DFT results

triclinic BaAg2SnTeSe3 (space group P1) by r2SCAN -> Eg (r2SCAN, no SOC) 0.41 eV
rhombohedral CsRbGa2Br8 (space group R-3) by r2SCAN -> Eg (r2SCAN, no SOC) 4.22 eV
monoclinic Sb2P4O13 (space group C2/c) by r2SCAN -> Eg (r2SCAN, no SOC) 5.12 eV
tetragonal LiBiPt2O4 (space group P4/nmm) by r2SCAN -> Eg (r2SCAN, no SOC) 0.45 eV
tetragonal Na2UGeO6 (space group P4_2/m) by r2SCAN -> Eg (r2SCAN, no SOC) 2.68 eV
triclinic BaGa2GeSe6 (space group P1) by r2SCAN -> Eg (r2SCAN, no SOC) 2.27 eV [experimental value: BaGa2GeSe6 (R3): band gap 2.81 eV]